DFT-PBEsol run on tetragonal Ca3Ga2O6 in I4/mmm finished: conventional cell volume = 268.5 Å³, number of atoms in the cell = 22, volume per atom = 12.20 Å³
SevenNet-l3i5 (machine-learned potential) run on tetragonal CdSc2S4 in I-4 finished: cell volume V = 393.4 Å³, number of formula units Z = 2, volume per atom = 28.10 Å³